Simulation summary

rutile HfO2 by PET-MAD-S 1.6 (machine-learned potential) -> cell volume V 75.16 Å³, number of atoms in the cell 6
Cu2GaMnSe4 (Ama2, no. 40) by CHGNet 0.3.0 (machine-learned potential) (remark: not the ground state) -> unit cell volume (32 atoms) 720.7 Å³
LaLuAl2O6 (P4/mmm, no. 123) by DFT-PBEsol -> conventional cell volume (10 atoms) 102.5 Å³, volume per atom 10.25 Å³
RbLa2CuS4 (Cmcm, no. 63) by r2SCAN+rVV10 -> unit cell volume 834.6 Å³, number of formula units Z 4
La2MnN3 (Immm) by DFT-r2SCAN -> volume of the unit cell (12 atoms) 183.0 Å³
TiO(SO3) (P21/c) by r2SCAN+U+rVV10 -> conventional cell volume 294.5 Å³, number of formula units Z 4
ZrTiTaN3 (P3m1, no. 156) by PET-MAD-S 1.6 (machine-learned potential) -> cell volume V 64.66 Å³, number of atoms in the cell 6
SrCu2As2 (I4/mmm, no. 139) by DFT-r2SCAN -> unit-cell volume 189.4 Å³, number of formula units Z 2
Hg3NCl3 (Pm, no. 6) by DFT-r2SCAN -> unit cell volume 175.5 Å³, number of formula units Z 1
Ac2Au2ZnSn (Pmma) by DFT-r2SCAN -> unit-cell volume (Z = 2) 328.9 Å³
Li31CmPO8Cl15 (P4mm, no. 99) by DFT-r2SCAN -> unit-cell volume (56 atoms) 774.5 Å³, volume per atom 13.83 Å³
RbNa2CuO2 (I4/mmm, no. 139) by GAM (remark: doubtful: it relaxed to a cell whose proportions differ from the given one's by over 8%) -> unit-cell volume (Z = 2) 221.2 Å³, volume per atom 18.43 Å³